Task: estimate the DFT-r2SCAN result for μ-phase Ta7Fe6.
Answer: average self-force constant of Ta 197 N/m and average self-force constant of Fe 184 N/m

Q: What does DFT-r2SCAN give for K3Gd(BH4)6 (P2_1/c)?
A: The average self-force constant of K is 23 N/m, the average self-force constant of Gd is 173 N/m, the average self-force constant of B is 497 N/m and the average self-force constant of H is 141 N/m.

Task: estimate the r2SCAN+U result for LiMoO2 (R-3m).
Answer: average self-force constant of Li 39 N/m, average self-force constant of Mo 362 N/m and average self-force constant of O 188 N/m

Q: What does r2SCAN+U give for MnCrTi(PO4)3 (R3c)?
A: The average self-force constant of Mn is 107 N/m, the average self-force constant of Cr is 396 N/m, the average self-force constant of Ti is 408 N/m, the average self-force constant of P is 998 N/m and the average self-force constant of O is 358 N/m.

Task: estimate the DFT-r2SCAN result for CuTaO3 (C2/m).
Answer: average self-force constant of Cu 161 N/m, average self-force constant of Ta 531 N/m and average self-force constant of O 250 N/m

Task: estimate the DFT-r2SCAN result for rubidium tetrafluoroaluminate (RbAlF4) (Pmmn).
Answer: average self-force constant of Rb 40 N/m, average self-force constant of Al 390 N/m and average self-force constant of F 148 N/m

Task: estimate the DFT-r2SCAN result for manganese gallium sulfide (MnGa2S4) (P-42m).
Answer: average self-force constant of Mn 117 N/m, average self-force constant of Ga 178 N/m and average self-force constant of S 146 N/m

Q: What does DFT-r2SCAN give for h-yttrium indate?
A: The average self-force constant of Y is 211 N/m, the average self-force constant of In is 300 N/m and the average self-force constant of O is 178 N/m.

Task: estimate the DFT-r2SCAN result for Mg2TiSiN4 (Pmn2_1).
Answer: average self-force constant of Mg 181 N/m, average self-force constant of Ti 441 N/m, average self-force constant of Si 479 N/m and average self-force constant of N 304 N/m

Task: estimate the r2SCAN+rVV10 result for Ba2SrCaSe4 (P2/m).
Answer: average self-force constant of Ba 76 N/m, average self-force constant of Sr 78 N/m, average self-force constant of Ca 57 N/m and average self-force constant of Se 69 N/m

Q: What does DFT-r2SCAN give for NaNd3GeS7 (P63)?
A: The average self-force constant of Na is 74 N/m, the average self-force constant of Nd is 113 N/m, the average self-force constant of Ge is 266 N/m and the average self-force constant of S is 118 N/m.

Q: What does DFT-r2SCAN give for BaIrF6 (R-3)?
A: The average self-force constant of Ba is 78 N/m, the average self-force constant of Ir is 813 N/m and the average self-force constant of F is 142 N/m.

Task: estimate the r2SCAN+U result for GaCrWO6 (P4_2nm).
Answer: average self-force constant of Ga 250 N/m, average self-force constant of Cr 351 N/m, average self-force constant of W 577 N/m and average self-force constant of O 251 N/m

Q: What does DFT-r2SCAN give for Ba3NiON2 (P4/mmm)?
A: The average self-force constant of Ba is 79 N/m, the average self-force constant of Ni is 270 N/m, the average self-force constant of O is 46 N/m and the average self-force constant of N is 158 N/m.

Q: What does DFT-r2SCAN give for Sr3V2O3S4 (P6_3)?
A: The average self-force constant of Sr is 80 N/m, the average self-force constant of V is 434 N/m, the average self-force constant of O is 230 N/m and the average self-force constant of S is 107 N/m.

Task: estimate the DFT-r2SCAN result for InAsO3 (R3m).
Answer: average self-force constant of In 258 N/m, average self-force constant of As 385 N/m and average self-force constant of O 219 N/m

Task: estimate the r2SCAN+rVV10 result for MgSnTe2 (P3m1).
Answer: average self-force constant of Mg 74 N/m, average self-force constant of Sn 59 N/m and average self-force constant of Te 76 N/m

Task: estimate the DFT-r2SCAN result for AgGa5Se4S4 (P-42m).
Answer: average self-force constant of Ag 55 N/m, average self-force constant of Ga 164 N/m, average self-force constant of Se 138 N/m and average self-force constant of S 140 N/m

Task: estimate the DFT-r2SCAN result for europium hydride chloride (EuHCl) (P4/nmm).
Answer: average self-force constant of Eu 89 N/m, average self-force constant of H 47 N/m and average self-force constant of Cl 56 N/m

Q: What does r2SCAN+U give for monoclinic potassium trifluorochromate(II)?
A: The average self-force constant of K is 34 N/m, the average self-force constant of Cr is 251 N/m and the average self-force constant of F is 88 N/m.

Q: What does r2SCAN+rVV10 give for AgIn3As2Se2 (P-4m2)?
A: The average self-force constant of Ag is 50 N/m, the average self-force constant of In is 131 N/m, the average self-force constant of As is 157 N/m and the average self-force constant of Se is 114 N/m.

Q: What does DFT-r2SCAN give for alpha-disodium disilicate?
A: The average self-force constant of Na is 62 N/m, the average self-force constant of Si is 771 N/m and the average self-force constant of O is 349 N/m.

Task: estimate the DFT-r2SCAN result for Zn3GaAlSe6 (R3).
Answer: average self-force constant of Zn 100 N/m, average self-force constant of Ga 154 N/m, average self-force constant of Al 165 N/m and average self-force constant of Se 135 N/m

Q: What does DFT-r2SCAN give for Cs3Ir2H9 (P6_3/mmc)?
A: The average self-force constant of Cs is 27 N/m, the average self-force constant of Ir is 484 N/m and the average self-force constant of H is 94 N/m.

Q: What does r2SCAN+rVV10 give for YPaS4 (C2/m)?
A: The average self-force constant of Y is 139 N/m, the average self-force constant of Pa is 275 N/m and the average self-force constant of S is 109 N/m.

Task: estimate the DFT-r2SCAN result for RbSm(CO3)2 (C2/c).
Answer: average self-force constant of Rb 44 N/m, average self-force constant of Sm 224 N/m, average self-force constant of C 894 N/m and average self-force constant of O 388 N/m

Q: What does DFT-r2SCAN give for Y3AlVS7 (P6_3)?
A: The average self-force constant of Y is 116 N/m, the average self-force constant of Al is 222 N/m, the average self-force constant of V is 152 N/m and the average self-force constant of S is 130 N/m.

Q: What does DFT-r2SCAN give for NiCu2Zn (P4/mmm)?
A: The average self-force constant of Ni is 126 N/m, the average self-force constant of Cu is 125 N/m and the average self-force constant of Zn is 128 N/m.

Q: What does DFT-r2SCAN give for Ag2HgSiSe2S2 (Fmm2)?
A: The average self-force constant of Ag is 47 N/m, the average self-force constant of Hg is 58 N/m, the average self-force constant of Si is 245 N/m, the average self-force constant of Se is 129 N/m and the average self-force constant of S is 139 N/m.

Task: estimate the DFT-r2SCAN result for CoCr2SeS3 (Imm2).
Answer: average self-force constant of Co 136 N/m, average self-force constant of Cr 185 N/m, average self-force constant of Se 158 N/m and average self-force constant of S 150 N/m